Computed values

Calculations on alpha-Cr2O3 with harmonic phonons (r2SCAN+U, with PBEsol+U's Born charges) yield a r2SCAN+U frequency of the lowest zone-center optical mode (imaginary reported as negative) of 259 1/cm, a highest Γ-point phonon frequency without LO-TO splitting (r2SCAN+U) of 678 1/cm, a minimum phonon frequency over cell-doubling q-points calculated with r2SCAN+U (negative values indicate imaginary modes) of 154 1/cm, a lowest phonon frequency ω_min in r2SCAN+U (negative if imaginary, otherwise set to 0) of 0 1/cm, a highest r2SCAN+U phonon frequency of 704 1/cm and an average phonon frequency (r2SCAN+U) of 427 1/cm.